revPBE gives Cd2Re2O7 in Fd-3m a local spin moment on Re of 0.00 Bohr magnetons.